Calculated properties

With r²SCAN, we obtain for Nb₂MoGa₂ (space group No. 127) a unit cell volume of 161.5 Å³, a number of atoms in the cell of 10 and a volume per atom of 16.15 Å³.
With r²SCAN, we obtain for Ni7AuSn8 (space group P-3m1) a unit cell volume of 282.8 Å³ and a number of atoms in the cell of 16.
Calculations on Y₃AsBi₂ (space group No. 164) with r²SCAN yield a unit cell volume of 174.7 Å³, a number of formula units Z of 1 and a volume per atom of 29.11 Å³.
Calculations on Ta₃Os (space group No. 223) with r²SCAN yield a unit cell volume of 136.1 Å³ and a number of atoms in the cell of 8.
Calculations on SrCaF4 (space group R-3m) with GGA-PBEsol yield a unit cell volume (hexagonal axes) of 262.5 Å³ and a number of atoms in the cell of 18.
Calculations on InAl₂PSb₂ (space group No. 156) with HSE yield a unit cell volume (6 atoms) of 167.8 Å³.
Calculations on Al₅P₃AsSb (space group No. 160) with PET-OMat-S (machine-learned potential) yield a unit cell volume (hexagonal axes) of 690.8 Å³, a number of formula units Z of 3 and a volume per atom of 23.03 Å³.
Calculations on ZrTiMo2N2 (space group Pm) with PET-OMat-S (machine-learned potential) yield a unit cell volume of 78.09 Å³ and a number of atoms in the cell of 6.
Calculations on Mo (space group Im-3m) with r²SCAN yield a unit cell volume of 31.28 Å³ and a number of atoms in the cell of 2.
With MACE-MPA-0 (machine-learned potential), we obtain for SrCrO4 (space group I41/a) a unit cell volume (24 atoms) of 345.7 Å³.
Calculations on delafossite CuInO2 (space group R-3m) with PET-OMat-S+D3(BJ) (machine-learned potential) yield a unit cell volume (hexagonal axes, 12 atoms) of 166.9 Å³.
Calculations on NaCl-type indium monoarsenide with CHGNet 0.3.0 (machine-learned potential) yield a unit cell volume of 189.1 Å³ and a number of atoms in the cell of 8.
With MACE-MPA-0 (machine-learned potential), we obtain for PbSrHf₂O₆ (space group No. 25) a unit cell volume (10 atoms) of 144.3 Å³ and a volume per atom of 14.43 Å³.
With MACE-MPA-0+D3(BJ) (machine-learned potential), we obtain for Na₇LiO₄ (space group No. 44) a unit cell volume of 362.6 Å³, a number of formula units Z of 2 and a volume per atom of 15.11 Å³.
With HISS, we obtain for In2BiSb (space group P-4m2) a unit cell volume (4 atoms) of 143.6 Å³ and a volume per atom of 35.90 Å³.
With r2SCAN+D4, we obtain for YCuCl₄ (space group No. 7) a unit cell volume (Z = 2) of 298.0 Å³.